Q: What does r²SCAN give for CdZn2S3 [Cc, No. 9] (at a temperature of 600 K)?
A: The phonon thermal conductivity along the a axis is 4.7 W/(m·K), the phonon thermal conductivity along b is 4.1 W/(m·K) and the c-axis lattice thermal conductivity is 4.6 W/(m·K).